Calculated properties

| Crystal | Symmetry | System | Functional | Remark | Result |
|---|---|---|---|---|---|
| CsLiY2S4 | Cmcm | - | HSE06 hybrid DFT | - | theoretical minimum direct band gap 2.95 eV; theoretical energy gap including spin-orbit interaction 2.88 eV |
| Ti5TaSb2 | P-4m2 | neutral Ti-on-Sb antisite, 32-atom cell, from the pure elements | HSE06 hybrid DFT | doubtful: it includes the strain energy of another functional's geometry | E_form 1.4 eV |